First-principles data

DD-RSH-CAM predicts that AlLiCs$_2$Cl$_6$ (Fm$\bar{3}$m) (lattice parameters set to Cs$_2$LiScCl$_6$ values) has a calculated minimum direct band gap of 7.035 eV.
r²SCAN predicts that Ru$_3$La$_4$C$_5$ (C2/m) has an occupation n_5d per La atom of 1.9, an occupied La 5d band centre relative to E$_F$ of -2.73 eV, an occupation n_4f per La atom of 0.2, an occupied La 4f band centre relative to E$_F$ of -1.90 eV, an occupation n_4d per Ru atom of 7.1 and an occupied Ru 4d band centre relative to E$_F$ of -2.26 eV.
r²SCAN predicts that Ir$_3$Rh$_3$Mg$_2$B$_4$ (Pm) has an abs. cross section per particle volume (small sphere in water, 400–700 nm) of 15 μm²/μm³ and an abs. cross section per particle volume (small sphere in water, 700–1350 nm) of 7.2 μm²/μm³.
r²SCAN predicts that Pt$_2$V$_5$Ta (P$\bar{4}$m2) has a bulk modulus K of 209 GPa.